Task: estimate the r2SCAN+rVV10 result for amorphous Ge14As8Se78 (remark: a learned potential made the glass; its conductivities tend to be high).
Answer: Cahill-Pohl minimum thermal conductivity at 300 K 0.24 W/(m K), Cahill-Pohl minimum thermal conductivity at high temperature 0.24 W/(m K), longitudinal speed of sound 2.04 km/s and transverse speed of sound 1.09 km/s

Q: What does SevenNet-l3i5 (machine-learned potential) give for CuCaF6 in R-3, rhombohedral (under biaxial strain of -1.6% in the (0001) plane)?
A: The lowest optical phonon at the zone centre (negative if imaginary) is 101.5 cm⁻¹.

Q: What does r²SCAN give for NiCdMg3Ca2S7 in Pc, monoclinic?
A: The magnetic moment is 0.00 μB per atom.

Task: estimate the r2SCAN+rVV10 shifted to the HSE06 gap result for AmCsCl6 in R-3m, rhombohedral.
Answer: refractive index at long wavelengths 2.07, electronic permittivity 4.28, refractive index at 589 nm 2.60, birefringence at long wavelengths 0.049, birefringence at 589 nm 0.330 and onset of direct absorption at 1 per μm 1.69 eV